Simulation summary

compound  symmetry  system  method  remark  result  measured
Sr3Ag3In  C2/m  -  r2SCAN  -  hull distance 37 meV atom⁻¹; E_coh 2.67 eV atom⁻¹; DOS(EF) 0.60 per eV per atom; Sommerfeld constant without mass enhancement 9.94 mJ/(mol K²); D_calc 5.49 g/cm3  -
SrPdP  P63/mmc  -  r2SCAN  -  constant-volume heat capacity (Cv, 50 K) 27.9 J/(mol K); constant-volume heat capacity (Cv, 100 K) 51.3 J/(mol K); constant-volume heat capacity (Cv, 200 K) 66.6 J/(mol K); constant-volume heat capacity (Cv, 298 K) 70.8 J/(mol K); constant-volume heat capacity (Cv, 600 K) 73.8 J/(mol K); constant-volume heat capacity (Cv, 1000 K) 74.4 J/(mol K)  -
K4Cu3O6  C2/m  -  r2SCAN  -  hull distance 0.0 meV atom⁻¹; E_coh 3.68 eV atom⁻¹; DOS(EF) 0.17 per eV per atom; Sommerfeld constant without mass enhancement 5.3 mJ/(mol K²); D_calc 3.44 g/cm3  -
La2IrIn  Cmcm  -  r2SCAN  -  hull distance 3 meV atom⁻¹; E_coh 5.10 eV atom⁻¹; DOS(EF) 0.60 per eV per atom; Sommerfeld constant without mass enhancement 5.60 mJ/(mol K²); D_calc 8.35 g/cm3; ΔHf (incl. SOC) -0.733 eV atom⁻¹  -
a-Zr-Nb-Hf-O (cation ratio Zr:Nb:Hf = 38:33:29)  -  -  r2SCAN+rVV10  a learned potential made the glass  phonon entropy Sph (T = 300 K) 2.31 k_B per atom; ZPVE 69.7 meV atom⁻¹  -
MoRh6Sn  P4/mmm  -  r2SCAN  -  hull distance 0.0 meV atom⁻¹; E_coh 5.50 eV atom⁻¹; DOS(EF) 0.54 per eV per atom; Sommerfeld constant without mass enhancement 10.24 mJ/(mol K²); D_calc 11.87 g/cm3; ΔHf (incl. SOC) -0.300 eV atom⁻¹  -
ZrVS3Se  Pm  under uniaxial strain of +1.5% in the [010] direction, other dimensions fixed  PBEsol+DMFT  -  electronic specific-heat coefficient γ 34.122 mJ/(mol K²)  -
Mg4CoCu3  P4/mmm  -  PBEsol+DMFT  -  electronic specific-heat coefficient γ 21.384 mJ/(mol K²)  -
Ta2Ru  P-3m1  -  PBEsol+DMFT  -  electronic specific-heat coefficient γ 2.850 mJ/(mol K²)  -
HfIr6Al5  Immm  -  r2SCAN  -  hull distance 40 meV atom⁻¹; E_coh 6.60 eV atom⁻¹; DOS(EF) 0.24 per eV per atom; Sommerfeld constant without mass enhancement 6.8 mJ/(mol K²); D_calc 14.31 g/cm3; ΔHf (incl. SOC) -0.988 eV atom⁻¹  -
a-Hf17.3Si11.4Zr8.1O42.3N20.9  -  -  r2SCAN+rVV10  a learned potential made the glass  phonon entropy Sph (T = 300 K) 2.13 k_B per atom; ZPVE 79.8 meV atom⁻¹  -
Cu2CdSnTe3Se  Cm  -  r2SCAN+rVV10  -  50 K vibrational entropy 62.4 J/(mol K); 100 K vibrational entropy 148.0 J/(mol K); 200 K vibrational entropy 267.2 J/(mol K); 298 K vibrational entropy 342.4 J/(mol K); 600 K vibrational entropy 480.0 J/(mol K); 1000 K vibrational entropy 580.8 J/(mol K)  -
ZrTiCrMn3  P63mc  double counting: fixed, bands: pbesol, kelvin: 600  PBEsol+DMFT at 600 K with a fixed double counting  -  magnetic-ion contribution to the states at the poorer edge of the DMFT gap (0 if there is no gap or a wide band sets it) 0.00 %; electronic heat capacity coefficient by DMFT 52.2 mJ/(mol K²)  -
NbPd5  Cmmm  -  r2SCAN  -  hull distance 0.0 meV atom⁻¹; E_coh 4.85 eV atom⁻¹; DOS(EF) 0.56 per eV per atom; Sommerfeld constant without mass enhancement 7.86 mJ/(mol K²); D_calc 11.38 g/cm3  -
CoSn  P63/mmc  -  r2SCAN  -  hull distance 86 meV atom⁻¹; E_coh 3.91 eV atom⁻¹; DOS(EF) 0.51 per eV per atom; Sommerfeld constant without mass enhancement 2.40 mJ/(mol K²); D_calc 8.53 g/cm3; ΔHf (incl. SOC) 0.088 eV atom⁻¹  CoSn (P6/mmm): formation enthalpy = -7 kcal/mol, or -0.15 eV/atom (298 K)
TlAu2Sb  R-3m  -  PBEsol  -  lowest optical phonon frequency at Γ (imaginary shown as negative) 72.14 cm-1; mean linear expansion coefficient α at 300 K 16.32 10⁻⁶/K; mode-averaged Grüneisen parameter at T = 300 K 1.830; heat capacity at constant pressure (300 K) 102.48 J/(mol K); entropy (298.15 K) 217.24 J/(mol K)  -